BiSbTe3 in P2/m / r2SCAN+rVV10 / total magnetic moment: 0.00 μB per formula unit
CuGe2MnY in I-4m2 / N12 / total magnetic moment: 2.76 μB per formula unit
Br3GdI3Na3 in R3 / r2SCAN+rVV10 (remark: the magnetic order is undecided) / total magnetic moment: 7.0 μB per formula unit
EuO7Rb3Si2 in P63/mmc / r2SCAN / total magnetic moment: 6.00 μB per formula unit
NaMgAlP2 in P3m1 / HSE06 / total magnetic moment: 0.00 μB per formula unit
C8Nb3Sc6 in P-1 / r2SCAN / total magnetic moment: 0.96 μB per formula unit
F8InNb4O8Tl3 in P1 / r2SCAN+rVV10 / total magnetic moment: 0.00 μB per formula unit
AlCdCrF6 in P312 / HSE06 (remark: another spin order may be lower) / total magnetic moment: 3.00 μB per formula unit
AgCu2Mg in P4mm / r2SCAN / total magnetic moment: 0.00 μB per formula unit
MoNO in Pmn21 / r2SCAN / total magnetic moment: 0.00 μB per formula unit
Cu3Ga2Ge5Ni8Zn in Amm2 / r2SCAN / total magnetic moment: 0.00 μB per formula unit
Ge2Pd in I4/mcm / r2SCAN / total magnetic moment: 0.00 μB per formula unit
ZrMnCo4ZnSn in P4/mmm / r2SCAN / total magnetic moment: 0.00 μB per formula unit
Ge2NiTi2 in C2/m / r2SCAN / total magnetic moment: 0.14 μB per formula unit
BaCsLi2Pt2 in P4/nmm / r2SCAN+rVV10 / total magnetic moment: 0.00 μB per formula unit
AsKMg in P4/nmm / r2SCAN / total magnetic moment: 0.00 μB per formula unit